compound  space group  method  result
SrMgZnSi₂  I4̄m2, #119  r2SCAN  energy of formation -0.36 eV per atom
RbMnSeCl₆  P1, #1  r2SCAN+U+rVV10  mean Bader charge (Rb) 0.88 e; mean Bader charge (Mn) 1.56 e; mean Bader charge (Se) 0.66 e; mean Bader charge (Cl) -0.52 e